Calculated properties

With r2SCAN, we obtain for AlNiSi [F-43m, no. 216] an elastic modulus c11 of 230 GPa, an elastic modulus c12 of 116 GPa and an elastic modulus c44 of 79.2 GPa.
Calculations on ordered Sr0.5Ca1.5Si [Pmc2_1, no. 26] with r2SCAN yield an elastic modulus c44 of 22.6 GPa, an elastic modulus c55 of 32.4 GPa and an elastic modulus c66 of 23.4 GPa.
Calculations on monoclinic CuF2 with r2SCAN yield an elastic modulus c44 of 77.1 GPa, an elastic modulus c55 of 32.1 GPa, an elastic modulus c66 of 32.3 GPa, an elastic modulus c15 of -14.1 GPa, an elastic modulus c25 of -3.9 GPa and an elastic modulus c35 of -26.9 GPa.
Calculations on Ca2Sb2O8 [P-1, no. 2] with r2SCAN yield an elastic modulus c44 of 28.0 GPa, an elastic modulus c55 of 33.9 GPa, an elastic modulus c66 of 53.5 GPa, an elastic modulus c14 of -11.9 GPa, an elastic modulus c15 of 17.5 GPa and an elastic modulus c16 of -23.2 GPa.
Calculations on Y3La3CaSe8 [R-3m, no. 166] with r2SCAN+rVV10 yield an elastic modulus c11 of 117 GPa, an elastic modulus c12 of 35.8 GPa, an elastic modulus c13 of 53.2 GPa, an elastic modulus c33 of 101 GPa, an elastic modulus c44 of 57.1 GPa and an elastic modulus c14 of -23.9 GPa.
With r2SCAN, we obtain for IrSiS [P2_1/c, no. 14] an elastic modulus c11 of 290 GPa, an elastic modulus c12 of 85.5 GPa, an elastic modulus c13 of 102 GPa, an elastic modulus c22 of 375 GPa, an elastic modulus c23 of 90.7 GPa and an elastic modulus c33 of 321 GPa.
With r2SCAN, we obtain for CuZr2Ge4 [Cmcm, no. 63] an elastic modulus c11 of 221 GPa, an elastic modulus c12 of 78.6 GPa, an elastic modulus c13 of 78.6 GPa, an elastic modulus c22 of 179 GPa, an elastic modulus c23 of 80.5 GPa and an elastic modulus c33 of 231 GPa.
With r2SCAN+U, we obtain for WFeCa2O6 [P1, no. 1] an elastic modulus c44 of 38.5 GPa, an elastic modulus c55 of 41.5 GPa, an elastic modulus c66 of 64.6 GPa, an elastic modulus c14 of -3.5 GPa, an elastic modulus c15 of -4.2 GPa and an elastic modulus c16 of 6.8 GPa.
With r2SCAN, we obtain for IrCo2Nb [Cmcm, no. 63] an elastic modulus c44 of 101 GPa, an elastic modulus c55 of 120 GPa and an elastic modulus c66 of 117 GPa.
With r2SCAN+rVV10, we obtain for C10H10N2NaO4ReS2 [P-1, no. 2] an elastic modulus c44 of 13.1 GPa, an elastic modulus c55 of 6.0 GPa, an elastic modulus c66 of 8.4 GPa, an elastic modulus c14 of 0.8 GPa, an elastic modulus c15 of -1.5 GPa and an elastic modulus c16 of 0.8 GPa.
With r2SCAN, we obtain for half-Heusler SnCoTa an elastic modulus c11 of 335 GPa, an elastic modulus c12 of 102 GPa and an elastic modulus c44 of 83.6 GPa.
With r2SCAN+rVV10, we obtain for C6H7ClN2O2 [P-1, no. 2] an elastic modulus c24 of 0.5 GPa, an elastic modulus c25 of 0.8 GPa, an elastic modulus c26 of -0.8 GPa, an elastic modulus c34 of -19.9 GPa, an elastic modulus c35 of 6.7 GPa and an elastic modulus c36 of -3.1 GPa.
With r2SCAN, we obtain for AgZr2 [I4/mmm, no. 139] an elastic modulus c11 of 165 GPa, an elastic modulus c12 of 59.0 GPa, an elastic modulus c13 of 96.3 GPa, an elastic modulus c33 of 136 GPa, an elastic modulus c44 of 65.0 GPa and an elastic modulus c66 of 32.9 GPa.
With r2SCAN+U, we obtain for Cr5Ba5O14 [C2/m, no. 12] an elastic modulus c44 of 42.8 GPa, an elastic modulus c55 of 43.0 GPa, an elastic modulus c66 of 57.9 GPa, an elastic modulus c15 of 2.4 GPa, an elastic modulus c25 of -0.8 GPa and an elastic modulus c35 of 0.2 GPa.
Calculations on Cu2Ga2Te3Se [C2] with r2SCAN+rVV10 yield an elastic modulus c11 of 99.0 GPa, an elastic modulus c12 of 48.3 GPa, an elastic modulus c13 of 35.7 GPa, an elastic modulus c22 of 85.4 GPa, an elastic modulus c23 of 49.0 GPa and an elastic modulus c33 of 98.2 GPa.
With r2SCAN, we obtain for KNdS2O8 [P2_1/c, no. 14] an elastic modulus c44 of 30.9 GPa, an elastic modulus c55 of 27.0 GPa, an elastic modulus c66 of 22.6 GPa, an elastic modulus c15 of 0.8 GPa, an elastic modulus c25 of -1.2 GPa and an elastic modulus c35 of 8.4 GPa.